1. Ca2FeNpO6 in P-1: r²SCAN+U E$_{hull}$ 67 meV per atom, crystal density 5.96 g/cm3, spin-orbit-corrected formation energy per atom -3.007 eV atom⁻¹
2. C12H10N2O in Pc: r²SCAN+rVV10 E$_{hull}$ 187 meV per atom, cohesive energy per atom 5.22 eV atom⁻¹, crystal density 1.43 g/cm3
3. triclinic LiLa$_{2}$VO$_{6}$ in P$\bar{1}$: r2SCAN E$_{hull}$ 0.0 meV per atom, cohesive energy per atom 6.36 eV atom⁻¹, crystal density 5.13 g/cm3
4. rhombohedral Ba$_{4}$RuRe$_{2}$O$_{12}$ in R$\bar{3}$m: r2SCAN E$_{hull}$ 0.0 meV per atom, cohesive energy per atom 5.77 eV atom⁻¹, crystal density 7.77 g/cm3, spin-orbit-corrected formation energy per atom -2.419 eV atom⁻¹
5. Na2InCrF8 in Cmmm: r²SCAN+U E$_{hull}$ 27 meV per atom, crystal density 3.78 g/cm3
6. half-Heusler HfIrSb: r2SCAN E$_{hull}$ 0.0 meV per atom, cohesive energy per atom 6.39 eV atom⁻¹, crystal density 13.09 g/cm3, spin-orbit-corrected formation energy per atom -1.039 eV atom⁻¹
7. monoclinic AlC$_{4}$N$_{2}$H$_{4}$Br$_{3}$ in C2/c: r²SCAN+rVV10 E$_{hull}$ 199 meV per atom, cohesive energy per atom 4.54 eV atom⁻¹, crystal density 2.74 g/cm3
8. CH6Br3HgP in P1: r²SCAN+rVV10 E$_{hull}$ 4 meV per atom, cohesive energy per atom 2.86 eV atom⁻¹, crystal density 3.87 g/cm3, spin-orbit-corrected formation energy per atom -0.325 eV atom⁻¹
9. Li3HoBi2S6 in C2/m: r2SCAN (remark: 4f levels left out) E$_{hull}$ 3 meV per atom, crystal density 5.22 g/cm3, spin-orbit-corrected formation energy per atom -1.222 eV atom⁻¹
10. cubic Rb$_{2}$NpPuO$_{6}$ in Fm$\bar{3}$m: r2SCAN E$_{hull}$ 58 meV per atom, cohesive energy per atom 5.53 eV atom⁻¹, crystal density 7.73 g/cm3, spin-orbit-corrected formation energy per atom -2.956 eV atom⁻¹
11. orthorhombic Pd$_{2}$S$_{3}$ in Cmcm: r²SCAN+rVV10 E$_{hull}$ 74 meV per atom, cohesive energy per atom 3.94 eV atom⁻¹, crystal density 5.14 g/cm3
12. monoclinic Rb$_{3}$LaSc$_{2}$Te$_{6}$ in C2/m: r²SCAN+rVV10 E$_{hull}$ 18 meV per atom, cohesive energy per atom 4.06 eV atom⁻¹, crystal density 4.82 g/cm3, spin-orbit-corrected formation energy per atom -1.540 eV atom⁻¹
13. GeTe2 in I-42d: r²SCAN+rVV10 E$_{hull}$ 25 meV per atom, cohesive energy per atom 3.04 eV atom⁻¹, crystal density 5.36 g/cm3, spin-orbit-corrected formation energy per atom -0.021 eV atom⁻¹
14. triclinic Cs$_{2}$Li$_{2}$SiS$_{4}$ in P$\bar{1}$: r²SCAN+rVV10 E$_{hull}$ 16 meV per atom, cohesive energy per atom 3.86 eV atom⁻¹, crystal density 3.10 g/cm3
15. C3H2AgN3O2 in P21/c: r²SCAN+rVV10 E$_{hull}$ 408 meV per atom, cohesive energy per atom 4.76 eV atom⁻¹, crystal density 3.02 g/cm3
16. orthorhombic SrCaMnTe$_{3}$ in Cmcm: r²SCAN+rVV10 E$_{hull}$ 44 meV per atom, cohesive energy per atom 3.99 eV atom⁻¹, crystal density 4.92 g/cm3, spin-orbit-corrected formation energy per atom -1.459 eV atom⁻¹
17. orthorhombic CsGd$_{2}$Ag$_{3}$Se$_{5}$ in Cmcm: r²SCAN+rVV10 E$_{hull}$ 0.0 meV per atom, cohesive energy per atom 4.25 eV atom⁻¹, crystal density 6.70 g/cm3
18. Fr2Pb2Ge2O7 in P-3m1: r2SCAN E$_{hull}$ 0.0 meV per atom, crystal density 6.83 g/cm3, spin-orbit-corrected formation energy per atom -1.690 eV atom⁻¹
19. Ba3NiSb2O9 in P-3m1: r²SCAN+U E$_{hull}$ 0.0 meV per atom, crystal density 6.99 g/cm3, spin-orbit-corrected formation energy per atom -2.338 eV atom⁻¹; vs measured: Ba3NiSb2O9 (hexagonal elpasolite, P63mc): density 6.64 g/cm³
20. monoclinic Ba$_{7}$In$_{2}$Se$_{6}$F$_{8}$ in C2/m: r2SCAN E$_{hull}$ 0.0 meV per atom, cohesive energy per atom 4.78 eV atom⁻¹, crystal density 5.41 g/cm3
21. tetragonal RbFeF$_{4}$ in P4/mmm: r²SCAN+U E$_{hull}$ 18 meV per atom, crystal density 3.71 g/cm3
22. BaSO4-type NaBH$_{4}$: r2SCAN E$_{hull}$ 0.0 meV per atom, cohesive energy per atom 3.15 eV atom⁻¹, crystal density 1.18 g/cm3; vs measured: NaBH4 (Fm-3m): density 1.07 g/cm³
23. rhombohedral RbErSeS in R3m: r²SCAN+rVV10 (remark: 4f levels left out) E$_{hull}$ 6 meV per atom, crystal density 5.43 g/cm3
24. FeSb4O12 in P1: r²SCAN+U E$_{hull}$ 114 meV per atom, crystal density 5.93 g/cm3, spin-orbit-corrected formation energy per atom -1.413 eV atom⁻¹
25. rhombohedral Pb$_{2}$DyUS$_{6}$ in R3: r²SCAN+rVV10 (remark: 4f levels left out) E$_{hull}$ 48 meV per atom, crystal density 6.31 g/cm3, non-4f contribution to the total magnetic moment 0.00 μB per formula unit, spin-orbit-corrected formation energy per atom -1.330 eV atom⁻¹
26. orthorhombic WO$_{3}$ in P2$_{1}$2$_{1}$2$_{1}$: r2SCAN E$_{hull}$ 0.0 meV per atom, cohesive energy per atom 6.44 eV atom⁻¹, crystal density 7.24 g/cm3, spin-orbit-corrected formation energy per atom -2.298 eV atom⁻¹; vs measured: WO3 (P21/c): cohesive energy 2439.8 kJ/mol (standard enthalpy of atomisation at 298 K), density 7.29 g/cm³ (298 K); WO3 (yellow, P21/c): formation enthalpy -200.8 kcal/mol, or -2.177 eV/atom (298 K)
27. monoclinic HgAt$_{3}$ in C2: r²SCAN+rVV10 E$_{hull}$ 3 meV per atom, crystal density 7.98 g/cm3, spin-orbit-corrected formation energy per atom -0.123 eV atom⁻¹
28. monoclinic Rb$_{3}$Ce$_{2}$AcSe$_{6}$ in C2/m: r²SCAN+rVV10 E$_{hull}$ 3 meV per atom, cohesive energy per atom 4.64 eV atom⁻¹, crystal density 5.05 g/cm3, spin-orbit-corrected formation energy per atom -2.036 eV atom⁻¹
29. rhombohedral CsTlBr$_{2}$ in R$\bar{3}$m: r²SCAN+rVV10 E$_{hull}$ 48 meV per atom, cohesive energy per atom 2.98 eV atom⁻¹, crystal density 5.02 g/cm3, spin-orbit-corrected formation energy per atom -1.415 eV atom⁻¹
30. orthorhombic Bi$_{2}$TeO$_{6}$ in Cmce: r2SCAN E$_{hull}$ 8 meV per atom, cohesive energy per atom 3.91 eV atom⁻¹, crystal density 8.81 g/cm3, spin-orbit-corrected formation energy per atom -1.139 eV atom⁻¹
31. tetragonal AcSbOS$_{2}$ in P4/nmm: r²SCAN+rVV10 E$_{hull}$ 16 meV per atom, cohesive energy per atom 5.01 eV atom⁻¹, crystal density 6.20 g/cm3, spin-orbit-corrected formation energy per atom -1.879 eV atom⁻¹
32. PuTi2O6 in C2/m: r2SCAN E$_{hull}$ 0.0 meV per atom, cohesive energy per atom 6.71 eV atom⁻¹, crystal density 6.52 g/cm3, spin-orbit-corrected formation energy per atom -3.422 eV atom⁻¹